Computed values

Y4AlZn5 in Amm2 was studied in DFT (PBEsol), where its calculated electronic band gap equals 0.00 eV.

Within G0W0 with spin-orbit coupling, scheelite-type LaAsO4 is found to have a calculated electronic band gap of 7.76 eV.